Calculated properties

When MgSiF₆ (space group #225) is calculated with DFT-LDA, the cell volume (32 atoms) is 377.4 Å³.
We ran MACE-MPA-0 (machine-learned potential) on Zn₄MgCdO₆ (space group #146) and found that its volume of the unit cell (hexagonal axes) is 469.0 Å³ and its number of formula units Z is 3.
When Ni₂Mg₅Ba (space group #71) is calculated with GGA-PBEsol, the volume of the conventional unit cell (16 atoms) is 351.2 Å³ and the volume per atom is 21.95 Å³.
When Sc₂LaNC₂ (space group #164) is calculated with r²SCAN, the cell volume is 87.16 Å³ and the number of atoms in the cell is 6.
When NiCo₂W (space group #123) is calculated with MS1, the cell volume V (4 atoms) is 45.14 Å³.
We ran r²SCAN on AlNb₂Ti (space group #139) and found that its cell volume is 275.2 Å³, its number of atoms in the cell is 16 and its volume per atom is 17.20 Å³.
When TaTiBa₂O₆ (space group #123) is calculated with MACE-MPA-0 (machine-learned potential), the volume of the conventional unit cell is 137.5 Å³, the number of atoms in the cell is 10 and the volume per atom is 13.75 Å³.
We ran SevenNet-0 (machine-learned potential) on TaSiC2 (space group P63mc) and found that its unit cell volume is 97.88 Å³ and its number of formula units Z is 2.
When MgCa₃Se₄ (space group #221) is calculated with r2SCAN+rVV10, the unit-cell volume (Z = 1) is 196.6 Å³.
We ran MACE-MPA-0 (machine-learned potential) on In₂PAs (space group #156) and found that its unit-cell volume is 225.1 Å³ and its number of formula units Z is 2.
We ran GGA-PBEsol on In₄Gd (space group #11) and found that its volume of the unit cell (10 atoms) is 244.7 Å³.
We ran r2SCAN+rVV10 on PbNb2O2F8 (space group P-1) and found that its unit cell volume is 228.4 Å³ and its number of atoms in the cell is 13.
When Al₂Se₃ (space group #109) is calculated with HSE, the volume of the unit cell (Z = 4) is 558.3 Å³ and the volume per atom is 27.91 Å³.
We ran r2SCAN+U+rVV10 on OsFeCl₈ (space group #3) and found that its conventional cell volume is 241.1 Å³ and its number of atoms in the cell is 10.
When SnNa₂K₂O₄ (space group #12) is calculated with rVV10, the volume of the unit cell (Z = 2) is 295.0 Å³.
When Ca3Al3NbSi2O14 (space group P321) is calculated with HSE, the volume of the conventional unit cell is 273.5 Å³ and the number of formula units Z is 1.
When Al₂WV₅ (space group #55) is calculated with r²SCAN, the unit cell volume is 223.8 Å³ and the number of formula units Z is 2.
When Au₉MnHf₂ (space group #123) is calculated with r²SCAN, the conventional cell volume (Z = 1) is 216.7 Å³.
When CdPbF₆ (space group #148) is calculated with r²SCAN, the cell volume (hexagonal axes) is 374.2 Å³ and the number of formula units Z is 3.
We ran SOGGA11 on pyrite-type SiO₂ (space group #205) and found that its unit-cell volume (Z = 4) is 86.57 Å³.
When RuTiGe (space group #189) is calculated with r²SCAN, the unit cell volume is 134.4 Å³ and the number of atoms in the cell is 9.
We ran AM05 on CuBaGe₂ (space group #166) and found that its conventional cell volume (hexagonal axes) is 268.5 Å³ and its number of atoms in the cell is 12.
We ran r2SCAN-L on PdCu4As (space group F-43m) and found that its unit cell volume is 325.3 Å³, its number of atoms in the cell is 24 and its volume per atom is 13.55 Å³.
We ran GGA-PBEsol on Pt₃Fe₅ (space group #229) and found that its cell volume (16 atoms) is 212.3 Å³ and its volume per atom is 13.27 Å³.